Simulation summary

BaSi7N10 in Pc, n-type conduction; HSE06 + spin-orbit coupling; S at carrier concentration 1e+18 cm⁻³ and T = 600 K -558 uV/K; S at carrier concentration 1e+19 cm⁻³ and T = 600 K -360 uV/K; S at carrier concentration 1e+20 cm⁻³ and T = 600 K -172 uV/K; S at carrier concentration 1e+21 cm⁻³ and T = 600 K -42 uV/K
MgAu2O4 in I4_1/a; HISS+SOC; average volume per atom 11.8 Å3/atom
Cs3Pu2Br9 in P-3m1; r2SCAN+U; energy above the convex hull 24 meV/atom; crystal density 4.74 g cm⁻³
Mg2AuSn in P4/mmm, (110) face, t_film = 11.5 Å; MS-B86bl (remark: doubtful); electronic DOS in a window of about ±0.2 eV centered on the Fermi energy 0.407 states/eV per atom
SrPt2ZnIn in I-4m2; HSE06 (remark: doubtful: it includes the strain energy of another functional's geometry); formation energy -0.76 eV/atom
NaMnTiS4 in P2/m; r2SCAN; site-resolved magnetic moment (Mn) 3.67 Bohr magnetons; site-resolved magnetic moment (Ti) 0.19 Bohr magnetons
Ta3S2 in Aem2; r2SCAN; compression modulus 129 GPa
MnZr2S4 in C2/m; r2SCAN; C44 41.4 GPa; C55 33.9 GPa; C66 50.6 GPa; C15 -3.4 GPa; C25 -3.6 GPa; C35 -5.5 GPa
V12CrSn3 in Pmmm; r2SCAN; log-log slope of magnetic moment versus volume 7.87; modulus of hydrostatic compression 128 GPa
AgMnSi in P4/nmm; LDA; electronic DOS in a window of about ±0.2 eV centered on the Fermi energy 0.441 states/eV per atom; near-E_F spin polarization -42.26 %; maximum local spin moment 2.003 Bohr magnetons
Ga8Te3SeS4 in P1, neutral Ga interstitial, 32-atom cell, from the pure elements; HSE06+D3(BJ) (remark: doubtful: it includes the strain energy of another functional's geometry); formation enthalpy 1.66 eV
Ca2OSe in P-1; r2SCAN; formation energy -2.68 eV/atom